DFT results

When γ-GeTe (#62) is calculated with r2SCAN+rVV10, the unit cell volume (Z = 4) is 214.0 Å³. When HfO10V2W (#75) is calculated with HSE06, the unit cell volume is 187.4 Å³ and the number of atoms in the cell is 14. We ran r²SCAN on GaGeHf (#63) and found that its unit cell volume (12 atoms) is 211.8 Å³. We ran SevenNet-0 (machine-learned potential) on CrN3Ti2 (#164) and found that its unit cell volume is 57.21 Å³ and its number of formula units Z is 1.